DFT results

RuIr (#123) | DFT-PBEsol | cell volume V (2 atoms) 27.35 Å³
Y2NiCuC (#123) | DFT-HSE06 | cell volume V (Z = 1) 88.49 Å³